We ran r²SCAN on α-Li<sub>2</sub>O and found that its band edge's slope at 300 K (conduction edge at a fixed lattice) is -0.12 meV/K, its band edge's zero point shift (conduction edge at a fixed lattice) is -220 meV and its band edge's shift at 300 K (conduction edge at a fixed lattice) is -229 meV.
We ran r²SCAN on wurtzite-stannite Cu<sub>2</sub>CdGeS<sub>4</sub> (Pmn2<sub>1</sub>) and found that its band edge's slope at 300 K (conduction edge at a fixed lattice) is -0.16 meV/K, its band edge's zero point shift (conduction edge at a fixed lattice) is -38 meV and its band edge's shift at 300 K (conduction edge at a fixed lattice) is -69 meV.
We ran r²SCAN on black ZnP<sub>2</sub> and found that its band edge's slope at 300 K (conduction edge at a fixed lattice) is -0.16 meV/K, its band edge's zero point shift (conduction edge at a fixed lattice) is -37 meV and its band edge's shift at 300 K (conduction edge at a fixed lattice) is -66 meV.
We ran r²SCAN on monoclinic Ga<sub>2</sub>O<sub>3</sub> and found that its band edge's slope at 300 K (valence edge at a fixed lattice) is 0.42 meV/K, its band edge's zero point shift (valence edge at a fixed lattice) is 336 meV and its band edge's shift at 300 K (valence edge at a fixed lattice) is 401 meV.